Computed values

At the r2SCAN level, NdIrGe₂ (No. 71) shows a volume of 19.8 Å^3/atom.

At the r2SCAN level, Ca₂Pt₄AlSn₃ (No. 115) shows a volume of 21.4 Å^3/atom.

At the PBEsol level, BeZnSe2 (Pna21) shows a volume of 19.4 Å^3/atom.

According to WC, Rb₂InBiBr₆ (No. 225) has a volume of 39.4 Å^3/atom.

According to SG4, LiRhF₄ (No. 65) has a volume of 11.6 Å^3/atom.

At the r2SCAN level, AgMgZn₄ (No. 174) shows a volume of 15.5 Å^3/atom.

According to mBEEF, NaCuGa₂O₄ (No. 187) has a volume of 11.7 Å^3/atom.

According to HSE06, Cs2As2TeSSe4 (P1) (remark: doubtful: it relaxed to a cell whose proportions differ from the given one's by over 8%) has a volume of 37.3 Å^3/atom.